First-principles data

Q: What does r²SCAN give for Sr4IrAg3 (R-3m)?
A: The unit cell volume (hexagonal axes, Z = 3) is 660.3 Å³.